DFT results

We ran HSE06 hybrid DFT on a random solid solution of Cu2Zn0.5Mg0.5SiSe4 in Pmn21 and found that its calculated electronic band gap is 1.8 eV.